{"formula": "Sr3Pd4Zn4", "sg": "Immm", "xc": "r2SCAN meta-GGA", "Pd 4d orbital occupancy per atom": 9.7, "E_F-referenced center of mass of the occupied Pd 4d partial DOS [eV]": -2.93, "Zn 3d orbital occupancy per atom": 10, "E_F-referenced center of mass of the occupied Zn 3d partial DOS [eV]": -7.35}
{"formula": "trigonal MoSi5C6", "sg": "P3m1, #156", "xc": "PET-MAD-S 1.6 (machine-learned potential)", "lowest Γ-point phonon frequency excluding acoustic modes (imaginary reported as negative) [cm^-1]": 99.82}
{"formula": "ScGe(010)/ScPtSb(110), coincidence cell 2", "xc": "r2SCAN+rVV10 with HSE06 band edges", "remark": "this method failed a lab check: a barrier's change between two metals on one substrate", "Φ_Bn [eV]": 0.859, "Φ_Bp [eV]": -0.0815}
{"formula": "tetragonal ordered BeSe0.5S0.5", "sg": "I-42d, #122", "xc": "r2SCAN meta-GGA", "NLO coefficient d_powder [pm/V]": 2.55, "largest nonlinear optical coefficient d with fundamental and second harmonic polarised in the same direction [pm/V]": 3.49, "Miller δ [pm/V]": 0.032}
{"formula": "orthorhombic Zr2Al", "sg": "Cmcm, #63", "xc": "r2SCAN meta-GGA", "width of the hyperbolic region [eV]": 0.00, "mean ε2 over 800–2500 nm (interband only, no Drude term)": 43}
{"formula": "tetragonal ZrBi", "sg": "P4/nmm, #129", "xc": "r2SCAN+rVV10", "mean ε2 over 800–2500 nm (interband only, no Drude term)": 18}
{"formula": "MgYIr4", "sg": "F-43m", "xc": "PET-MAD-S 1.6 (machine-learned potential)", "atomic volume [A^3/atom]": 17.1}
{"formula": "NbRu2Pt", "sg": "P4/mmm", "case": "Ta substituting for Nb, 1 in 8", "xc": "HSE06 hybrid DFT", "energy of substitution [eV]": -0.27}
{"formula": "AgCuGe2Te4", "sg": "Fmm2", "xc": "r2SCAN+rVV10", "atomic volume [A^3/atom]": 28.5}
{"formula": "YPd2Sn", "sg": "Fm-3m", "xc": "GGA-PBEsol", "K_0 [GPa]": 124}
{"formula": "tetragonal Zr2MoPd", "sg": "P4/mmm, #123", "xc": "rev-vdW-DF2", "E_f [eV per atom]": -0.42}
{"formula": "monoclinic potassium hydrogen disulfate", "sg": "P21/c, #14", "xc": "r2SCAN meta-GGA", "energy spacing of the two uppermost valence bands [eV]": 0.00}
{"formula": "monoclinic Tl3BSe3", "sg": "P21/m, #11", "case": "selenium vacancy, 4f site at (0.25, 0.58, 0.17), at the chemical potential limit giving the lowest defect formation energy", "xc": "r2SCAN+rVV10 with HSE06 band edges", "remark": "further charges may be stable", "formation energy ΔE_f with the Fermi level at the center of the bandgap [eV]": 2.08}
{"formula": "Ge(110)/SrZrN2(10-14) heterointerface", "xc": "r2SCAN+rVV10 with HSE06 band edges", "barrier height for holes going from Ge to SrZrN2 [eV]": 1.27, "barrier height for electrons going from SrZrN2 to Ge [eV]": 0.792}
{"formula": "tetragonal BaSr2AlO4F", "sg": "I4/mcm, #140", "case": "nickel substitutional on aluminum, in the growth environment that most promotes this defect", "xc": "r2SCAN with HSE06 band edges", "formation energy ΔE_f with the Fermi level at the center of the bandgap [eV]": -0.29}
{"formula": "monoclinic hafnium tetraiodide", "sg": "C2/c, #15", "case": "selenium substitutional on iodine, 8f site at (0.06, 0.12, 0.62)", "xc": "r2SCAN+rVV10 with HSE06 band edges", "number of unpaired spins in charge state +1": 0.00, "number of unpaired spins in charge state 0": 1, "number of unpaired spins in charge state -1": 0.00}
{"formula": "NaBrO4·H2O", "sg": "C2/c", "xc": "r2SCAN shifted to the HSE06 gap", "RI (long-wavelength limit)": 1.58, "electronic dielectric constant": 2.48, "optical constant n at 589 nm": 1.59, "birefringence in the long-wavelength limit": 0.023, "double refraction for 589 nm light": 0.023, "ν_d": 51}
{"formula": "MgRhNiIn", "sg": "F-43m", "case": "(110) surface, 6.6 Å film", "xc": "GGA-PBEsol", "D(E) averaged from about 0.2 eV below to about 0.2 eV above E_F [states/eV per atom]": 0.445}
{"formula": "monoclinic Ga4VO8", "sg": "C2/m, #12", "xc": "HSE06 hybrid DFT", "calculated energy gap [eV]": 3.17}
{"formula": "monoclinic Na6ZnSi2", "sg": "C2/m, #12", "xc": "r2SCAN meta-GGA", "E_f [eV per atom]": -0.04}
{"formula": "orthorhombic Tl2Ti2O7", "sg": "Pnma, #62", "xc": "r2SCAN meta-GGA", "total magnetic moment per atom [μB/atom]": 0.00}
{"formula": "Ca2YPt4Ga3", "sg": "P-4m2", "xc": "r2SCAN meta-GGA", "N(E_F) [per eV per atom]": 0.47}
{"formula": "monoclinic RbPbH2", "sg": "C2, #5", "xc": "BEEF-vdW", "electron effective mass [m0]": 0.36}
{"formula": "trigonal SrPdPuO6", "sg": "P-31c, #163", "xc": "r2SCAN meta-GGA", "separation of the two highest valence bands in the VBM spin channel [eV]": 0.00}